Simulation summary

According to r2SCAN+U, monoclinic BiGaCrO5 (C2/c) has an E above hull of 92 meV atom⁻¹, a density of states at the Fermi energy of 0.17 per eV per atom, a Sommerfeld constant without mass enhancement of 3.20 mJ/(mol K²), a mass per unit volume of 7.07 g cm⁻³ and a formation energy per atom including spin-orbit coupling of -1.769 eV per atom.
According to r2SCAN, TiCoPtAl (F-43m) has an E above hull of 0.0 meV atom⁻¹, a cohesive energy of the solid of 5.55 eV per atom, a density of states at the Fermi energy of 0.19 per eV per atom, a Sommerfeld constant without mass enhancement of 1.76 mJ/(mol K²), a mass per unit volume of 9.78 g cm⁻³ and a formation energy per atom including spin-orbit coupling of -0.873 eV per atom.
At the r2SCAN, harmonic, at constant volume level, rhombohedral Sc6SbO12 (R-3) shows a CV(298 K) from r2SCAN harmonic phonons of 367 J/(mol K).
According to r2SCAN+rVV10, trigonal TaHS (P-3m1) has an E above hull of 0.0 meV atom⁻¹, a cohesive energy of the solid of 5.35 eV per atom, a density of states at the Fermi energy of 0.12 per eV per atom, a Sommerfeld constant without mass enhancement of 0.87 mJ/(mol K²), a mass per unit volume of 8.77 g cm⁻³ and a formation energy per atom including spin-orbit coupling of -0.761 eV per atom.
According to r2SCAN, tetragonal ScTiZn2 (P4/mmm) has an E above hull of 29 meV atom⁻¹, a cohesive energy of the solid of 3.22 eV per atom, a density of states at the Fermi energy of 0.46 per eV per atom, a Sommerfeld constant without mass enhancement of 4.40 mJ/(mol K²) and a mass per unit volume of 5.50 g cm⁻³.
According to r2SCAN, monoclinic U3NpOs2 (Cm) has an E above hull of 42 meV atom⁻¹, a cohesive energy of the solid of 6.32 eV per atom, a density of states at the Fermi energy of 1.14 per eV per atom, a Sommerfeld constant without mass enhancement of 16.20 mJ/(mol K²), a mass per unit volume of 20.05 g cm⁻³ and a formation energy per atom including spin-orbit coupling of -0.167 eV per atom.
At the PBEsol+DMFT level, tetragonal NiCuZn2Se4 (I-42m) shows a γ of 18.440 mJ/(mol K²).
At the r2SCAN+rVV10 level, a-In24.7Sn8.6Zr4.1O62.5 (remark: a learned potential made the glass) shows a phonon entropy at room temperature of 2.59 k_B per atom and a phonon zero-point energy of 62.9 meV atom⁻¹.
At the PET-OMat, harmonic, on a structure that the potential relaxed and DFT didn't level, TbTiVN4 (Pna21) shows an edge ratio ν_high/ν_low of the lowest-lying vibrational band gap predicted by an ML potential (1 for a gapless spectrum) of 1.1, a vibrational zero-point energy calculated with a machine learning force field of 72.7 meV atom⁻¹ and a S_vib (298 K, MLIP) of 130.9 J/(mol K).
At the r2SCAN level, tetragonal V2FePt (P4/mmm) shows an E above hull of 141 meV atom⁻¹, a cohesive energy of the solid of 5.21 eV per atom, a density of states at the Fermi energy of 0.80 per eV per atom, a Sommerfeld constant without mass enhancement of 7.56 mJ/(mol K²), a mass per unit volume of 10.7 g cm⁻³ and a formation energy per atom including spin-orbit coupling of -0.289 eV per atom.
According to r2SCAN, ScAgGa (P63/mmc) has an E above hull of 28 meV atom⁻¹, a cohesive energy of the solid of 3.69 eV per atom, a density of states at the Fermi energy of 0.59 per eV per atom, a Sommerfeld constant without mass enhancement of 4.14 mJ/(mol K²) and a mass per unit volume of 6.70 g cm⁻³.
At the r2SCAN level, Sc3IrO (Pm-3m) shows an E above hull of 116 meV atom⁻¹, a cohesive energy of the solid of 6.11 eV per atom, a density of states at the Fermi energy of 1.01 per eV per atom, a Sommerfeld constant without mass enhancement of 11.95 mJ/(mol K²), a mass per unit volume of 7.21 g cm⁻³ and a formation energy per atom including spin-orbit coupling of -1.706 eV per atom.